First-principles data

rVV10 run on VTi [Imma, orthorhombic] finished: cell volume V = 123.4 Å³, number of atoms in the cell = 8
r²SCAN+rVV10 run on KBaBiB2O6 [C2/m, monoclinic] finished: cell volume V = 625.2 Å³, number of atoms in the cell = 44
GGA-PBE run on CSi2 [P3m1, trigonal] finished: cell volume V = 77.85 Å³, number of atoms in the cell = 6, volume per atom = 12.97 Å³
GGA-PBEsol run on rhombohedral barium titanium oxide finished: cell volume V (hexagonal axes) = 190.4 Å³, number of formula units Z = 3
r²SCAN+U run on Cs2Cu(CO3)2 [Fdd2] finished: cell volume V = 1537 Å³, number of atoms in the cell = 88
r²SCAN run on TlPt5As [P4/mmm, tetragonal] finished: cell volume V (Z = 1) = 117.2 Å³
HSE run on NbCaO4 [Imma, orthorhombic] finished: cell volume V (Z = 8) = 597.1 Å³, volume per atom = 12.44 Å³
GAM run on Na2H4InO4F [P4/nmm, tetragonal] finished: cell volume V = 314.1 Å³, number of formula units Z = 2